Simulation summary

Mo2Al3 (space group I4/mmm); DFT (PBEsol); minimum optical phonon frequency ω_min at the Γ point (imaginary modes negative): 143.8 cm^-1; mean linear expansion coefficient α at room temperature: 7.747 10⁻⁶/K; mean Gruneisen parameter ⟨γ⟩ (300 K): 1.426; isobaric heat capacity at room temperature: 114.30 J/(mol K); entropy at 298.15 K: 129.10 J/(mol K)